Task: estimate the r2SCAN+U result for Cr₂AgLiO₄ (space group P3̄m1, trigonal).
Answer: unit cell volume 82.48 Å³, number of atoms in the cell 8 and volume per atom 10.31 Å³

Task: estimate the DFT (PBEsol) result for Ag₂CaAs₂ (space group I4/mmm, tetragonal).
Answer: unit-cell volume 204.6 Å³ and number of atoms in the cell 10

Q: What does DFT (PBE) give for NpNa₄O₅ (space group I4/m, tetragonal)?
A: The unit-cell volume is 272.0 Å³ and the number of atoms in the cell is 20.

Q: What does hybrid DFT (HSE06) give for CdMg₂S₂Se (space group Cmc2₁, orthorhombic)?
A: The unit cell volume (24 atoms) is 592.4 Å³ and the volume per atom is 24.68 Å³.

Q: What does DFT (PBEsol) give for greenockite (cadmium monosulfide)?
A: The unit-cell volume (4 atoms) is 99.27 Å³.

Q: What does DFT (r2SCAN) give for Au₄Pt₅B (space group Cmcm, orthorhombic)?
A: The cell volume is 615.2 Å³ and the number of atoms in the cell is 40.

Task: estimate the r2SCAN+SOC result for VNb₂HfN₄ (space group P3m1, trigonal).
Answer: unit cell volume (Z = 1) 82.96 Å³ and volume per atom 10.37 Å³

Task: estimate the DFT (r2SCAN) result for AlKP₂S₆ (space group P312, trigonal).
Answer: volume of the unit cell 248.4 Å³ and number of atoms in the cell 10

Q: What does r2SCAN+rVV10 give for Sn₂PuInCl₈ (space group P1̄, triclinic)?
A: The unit cell volume (Z = 1) is 362.2 Å³ and the volume per atom is 30.18 Å³.

Q: What does r2SCAN+D3(BJ) give for In₂Sb₂Te₃Se₃ (space group Pm, monoclinic)?
A: The unit cell volume (10 atoms) is 294.9 Å³.

Q: What does r2SCAN+rVV10 give for wurtzite copper monoiodide (space group P6₃mc, hexagonal)?
A: The unit cell volume is 107.0 Å³ and the number of formula units Z is 2.

Task: estimate the r2SCAN+rVV10 result for ZrAgCsTe₃ (space group P2₁/m, monoclinic).
Answer: volume of the unit cell 409.6 Å³ and number of atoms in the cell 12

Task: estimate the DFT (r2SCAN) result for Mn₅WTa₄ (space group P4/mmm, tetragonal).
Answer: unit cell volume 139.3 Å³ and number of atoms in the cell 10

Task: estimate the r2SCAN+rVV10 result for Pt2TiS6 (space group P-3m1).
Answer: conventional cell volume 172.9 Å³ and number of atoms in the cell 9

Q: What does DFT (r2SCAN) give for ordered Ta₀.₅Nb₀.₅Se₄ (space group P422, tetragonal)?
A: The volume of the conventional unit cell (10 atoms) is 229.1 Å³.

Task: estimate the DFT (PBEsol) result for ordered AlSb₀.₂₅P₀.₇₅ (space group Amm2, orthorhombic).
Answer: conventional cell volume (16 atoms) 358.3 Å³

Task: estimate the DFT (r2SCAN) result for Ti3Si4C7 (space group R3m).
Answer: unit cell volume (hexagonal axes, 42 atoms) 482.6 Å³

Task: estimate the r2SCAN+U result for K2ScPuO6 (space group Fm-3m).
Answer: unit-cell volume 557.2 Å³ and number of atoms in the cell 40

Q: What does PBE+D3 give for Ag₂ClBr (space group P4/nmm, tetragonal)?
A: The conventional cell volume is 181.2 Å³ and the number of formula units Z is 2.

Task: estimate the DFT-LDA result for CSi₃ (space group R3̄m, rhombohedral).
Answer: unit cell volume (hexagonal axes) 177.9 Å³ and number of formula units Z 3

Q: What does r2SCAN+D3(BJ) give for C₄H₇N₃Se₂ (space group P2₁/c, monoclinic) (remark: doubtful: the cells may differ in a second way, such as a distortion that only some of them made, so their differences needn't come from the stated change)?
A: The cell volume V (64 atoms) is 744.8 Å³.

Task: estimate the HSE12 result for RbCrTeS (space group Cm).
Answer: cell volume (24 atoms) 636.7 Å³

Q: What does hybrid DFT (HSE06) give for Cs₂SCl₄Br₂ (space group I4/mmm, tetragonal)?
A: The cell volume V is 600.7 Å³ and the number of formula units Z is 2.

Q: What does LAK give for Mo₂Ti (space group Fd3̄m, cubic)?
A: The conventional cell volume is 419.9 Å³ and the number of formula units Z is 8.